Calculated properties

compound & symmetry & method & result \\
\hline
MgZnTe2O8 & P2 & CHGNet 0.3.0 (machine-learned potential) & G_VRH 46.26 GPa; Young's modulus (Voigt–Reuss–Hill average) 121.2 GPa; Voigt-Reuss-Hill Poisson ratio ν_VRH 0.309; isotropic aggregate VP 5.434 km/s; transverse acoustic velocity vT in polycrystalline form 2.854 km/s; Debye temperature ΘD from the average sound velocity 420.7 K \\
Cd30 Ra1 S30 Se1 & R3̄, No. 148 & r2SCANh & magnetic moment per atom 0.00 μB/atom \\